Calculated properties

We ran HSE06 with spin–orbit coupling on p-type carriers in TaO2 [I41/a, tetragonal] and found that its highest power factor normalised by the relaxation time at 300 K is 11 ×10¹⁰ W/(m K² s), its highest power factor normalised by the relaxation time at 600 K is 20 ×10¹⁰ W/(m K² s) and its highest power factor normalised by the relaxation time at 900 K is 26 ×10¹⁰ W/(m K² s).
When LaYAl2O6 [P4/mmm, tetragonal] (superlattice with 1/1 periodicity) is calculated with SevenNet-l3i5 (machine-learned potential), the ΔHf is -3.25 eV/atom.